DFT results

orthorhombic CaZrO3
functional: r²SCAN+rVV10
unit cell volume: 256.0 Å³
number of atoms in the cell: 20
volume per atom: 12.80 Å³

MnF3 in C2/c
functional: PBE+U
unit cell volume (Z = 4): 222.7 Å³

ScMgCo4B4 in P4/mmm
functional: r²SCAN
unit cell volume (10 atoms): 98.50 Å³

Fe2Co3Ga in P-3m1
functional: r²SCAN
unit cell volume (Z = 1): 68.58 Å³

Ni2CoSi in F-43m
functional: r²SCAN
unit cell volume: 165.8 Å³
number of formula units Z: 4
volume per atom: 10.37 Å³

Hg6SeTe5 in Cm
functional: PET-OMAD-S (machine-learned potential)
unit cell volume: 807.2 Å³
number of atoms in the cell: 24
volume per atom: 33.64 Å³

ordered GaP0.5As0.5 in P3m1
functional: GFN1-xTB (tight binding)
unit cell volume: 185.8 Å³
number of atoms in the cell: 8

ReRuIr2 in P-6m2
functional: r²SCAN
unit cell volume: 56.44 Å³
number of atoms in the cell: 4

RhCo2Ni in I4/mmm
functional: SevenNet-l3i5 (machine-learned potential)
unit cell volume: 92.80 Å³
number of atoms in the cell: 8
volume per atom: 11.60 Å³

SrAg2 in Imma
functional: r²SCAN
unit cell volume (12 atoms): 306.2 Å³

MgCd3O4 in P-4m2
functional: MACE-MPA-0 (machine-learned potential)
unit cell volume: 125.5 Å³
number of formula units Z: 1

CsAlTe2 in C2/c
functional: PBE
unit cell volume: 697.3 Å³
number of atoms in the cell: 16
volume per atom: 43.58 Å³

Ag3SbO4 in P-43n
functional: PBEsol
unit cell volume (Z = 2): 238.3 Å³

HfGeSi in Fdd2
functional: PET-MAD-S 1.6 (machine-learned potential)
unit cell volume: 404.4 Å³
number of formula units Z: 8

ZnTe in P63mc
functional: bond-order (force field)
unit cell volume: 328.8 Å³
number of atoms in the cell: 12

beta-Si3N4 in P63/m
functional: PET-OMAD-S+D3(BJ) (machine-learned potential)
unit cell volume (14 atoms): 144.9 Å³

In3AlSbP2As in Ima2
functional: r²SCAN
unit cell volume: 868.7 Å³
number of formula units Z: 4

Zn4GeTeSe4 in I4/m
functional: r²SCAN
unit cell volume (Z = 2): 406.2 Å³

Pd8Pb in I4/mmm
functional: r²SCAN
unit cell volume: 283.0 Å³
number of formula units Z: 2

In2MoO6 in C2/c
functional: r²SCAN
unit cell volume: 447.5 Å³
number of atoms in the cell: 36

WS2 in P63/mmc
functional: rev-vdW-DF2
unit cell volume: 108.0 Å³
number of atoms in the cell: 6

cubic BiO2
functional: PBE
unit cell volume: 168.0 Å³
number of atoms in the cell: 12
volume per atom: 14.00 Å³

Al3PAs2 in P3m1
functional: PBEsol
unit cell volume (12 atoms): 264.9 Å³

Ti2NiF9 in P-3m1
functional: r²SCAN
remark: doubtful
unit cell volume: 173.9 Å³
number of atoms in the cell: 12
volume per atom: 14.49 Å³